First-principles data

* rhombohedral Ba2NBr [R-3m]: r²SCAN+rVV10 cell volume (hexagonal axes, Z = 3) 345.4 Å³, volume per atom 28.78 Å³
* hexagonal RuTc3Y2 [P6_3/mmc]: DFT (r2SCAN) cell volume 217.3 Å³, number of formula units Z 2
* tetragonal SnCu2P2 [I-42d]: DFT (r2SCAN) cell volume 364.8 Å³, number of formula units Z 4, volume per atom 18.24 Å³
* orthorhombic Ga2Sr2O5 [Immm]: MACE-MPA-0 (machine-learned potential) cell volume 387.3 Å³, number of atoms in the cell 18
* tetragonal Ir2TaZr [P4/mmm]: PET-OMAD-S (machine-learned potential) cell volume (Z = 1) 65.56 Å³
* tetragonal AuK2 [I4/mcm]: DFT (r2SCAN) cell volume (Z = 4) 485.4 Å³
* orthorhombic TiFe2O4 [Imma]: DFT (PBEsol) cell volume (Z = 4) 289.2 Å³, volume per atom 10.33 Å³
* V2O3 [R-3m]: DFT (PBEsol) cell volume (hexagonal axes) 271.9 Å³, number of formula units Z 3
* CsK2Ac3Te6 [C2/m]: DFT (PBEsol) cell volume (24 atoms) 1003 Å³
* Co3Al [Fm-3m]: DFT (r2SCAN) cell volume 181.0 Å³, number of atoms in the cell 16
* tetragonal GdBaB12 [P4/mmm]: DFT (r2SCAN) cell volume (Z = 1) 145.9 Å³
* face-centered cubic Ru: DFT (r2SCAN) cell volume (4 atoms) 54.42 Å³